First-principles data

According to HSE06 hybrid DFT, Ba2ZnPb in Fm-3m has a volume of the unit cell of 604.1 Å³ and a number of formula units Z of 4.

According to r2SCAN+rVV10, NaFeSe2 in #122 has a cell volume V (Z = 4) of 413.3 Å³.